First-principles data

crystal & space group & functional & electron effective mass for density of states calculations [m₀] & conduction band effective density of states N_c at room temperature [cm^-3] & energy offset of the next same-spin conduction band [eV] & hole mass [m₀] & DOS effective mass m*_DOS (holes) [m₀] & effective density of states in the valence band at room temperature [cm^-3] \\
\hline
Tl2CuCdF6 & I4/mmm & DFT (r2SCAN) & 29 & 3.9e+21 & 1.85 & 3.4 & 3.6 & 1.7e+20 \\